DFT results

| Crystal | Symmetry | Method | Estimated depth of Ce³⁺'s 5d level below the conduction band [eV] |
|---|---|---|---|
| Gd2LuMg2Si3O11N | I-4 | PBEsol, at the ground state's structure | 0.31 |
| CaAl2O4 | #11 | PBEsol, at the ground state's structure | 1.42 |